When NpAuSr2S5 in Cmc2_1 is calculated with DFT (r2SCAN), the mean Bader basin volume (Sr) is 18.8 Å³, the mean Bader basin volume (Au) is 23.0 Å³, the mean Bader basin volume (Np) is 18.8 Å³ and the mean Bader basin volume (S) is 27.6 Å³.
We ran r²SCAN+rVV10 on C18H14N2O3 in P-1 and found that its mean Bader basin volume (C) is 9.5 Å³, its mean Bader basin volume (H) is 6.1 Å³, its mean Bader basin volume (O) is 16.5 Å³ and its mean Bader basin volume (N) is 13.8 Å³.
When Zn5Au4Ta in P4/mmm is calculated with DFT (r2SCAN), the mean Bader basin volume (Ta) is 17.4 Å³, the mean Bader basin volume (Au) is 19.5 Å³ and the mean Bader basin volume (Zn) is 12.2 Å³.
We ran DFT (r2SCAN) on PtLaSi in I4_1md and found that its mean Bader basin volume (La) is 21.3 Å³, its mean Bader basin volume (Pt) is 27.1 Å³ and its mean Bader basin volume (Si) is 18.4 Å³.
When V4AmCe3O16 in P-4m2 is calculated with r²SCAN+U, the mean Bader basin volume (Ce) is 16.9 Å³, the mean Bader basin volume (Am) is 17.4 Å³, the mean Bader basin volume (V) is 7.5 Å³ and the mean Bader basin volume (O) is 15.9 Å³.
We ran r²SCAN+rVV10 on CaBr2·2H2O in C2/m and found that its mean Bader basin volume (Ca) is 13.0 Å³, its mean Bader basin volume (O) is 21.1 Å³, its mean Bader basin volume (H) is 2.4 Å³ and its mean Bader basin volume (Br) is 41.4 Å³.
When Ac2AsH2Cl in P-3m1 is calculated with DFT (r2SCAN), the mean Bader basin volume (Ac) is 24.8 Å³, the mean Bader basin volume (As) is 33.7 Å³, the mean Bader basin volume (H) is 10.3 Å³ and the mean Bader basin volume (Cl) is 27.5 Å³.
We ran DFT (r2SCAN) on Zr4AuC3 in P63/mmc and found that its mean Bader basin volume (Zr) is 12.4 Å³, its mean Bader basin volume (Au) is 26.4 Å³ and its mean Bader basin volume (C) is 14.8 Å³.
When Y2Pd4InSn in P-3m1 is calculated with DFT (r2SCAN), the mean Bader basin volume (Y) is 15.3 Å³, the mean Bader basin volume (Pd) is 21.9 Å³, the mean Bader basin volume (In) is 20.4 Å³ and the mean Bader basin volume (Sn) is 22.6 Å³.
When Mg6YCa in Amm2 is calculated with DFT (r2SCAN), the mean Bader basin volume (Ca) is 16.7 Å³, the mean Bader basin volume (Y) is 23.7 Å³ and the mean Bader basin volume (Mg) is 27.8 Å³.
When ordered VBr1.5Cl0.5 in C2/m is calculated with r²SCAN+U+rVV10, the mean Bader basin volume (V) is 11.8 Å³, the mean Bader basin volume (Br) is 32.2 Å³ and the mean Bader basin volume (Cl) is 28.6 Å³.
When Cd2P3Cl in C2/c is calculated with DFT (r2SCAN), the mean Bader basin volume (Cd) is 20.3 Å³, the mean Bader basin volume (P) is 21.7 Å³ and the mean Bader basin volume (Cl) is 30.2 Å³.